| compound | space group | method | remark | alloy formation enthalpy from the R-3m parent compounds NaSbSe2 and NaSbS2 [meV per atom] |
|---|---|---|---|---|
| NaSbSeS | P2/m | CAM-B3LYP | doubtful: it includes the strain energy of another functional's geometry | 10.83 |